Calculated properties

VCrP2 (space group Pmc2_1, #26) was studied in r²SCAN, where its log moment slope with log volume equals 1.52 and its hydrostatic bulk modulus equals 102 GPa.